PBEsol predicts that Rh6Bi3Te8Se [P1] (middle pair) (remark: doubtful: the reference from which the result counts may be unsound) has a binding energy Eb of the defect pair (negative for attraction) of 0.102 eV.
rev-vdW-DF2 predicts that Ta4GeS7 [R3m] (far pair) (remark: doubtful: it includes the strain energy of another functional's geometry) has a binding energy Eb of the defect pair (negative for attraction) of -0.536 eV.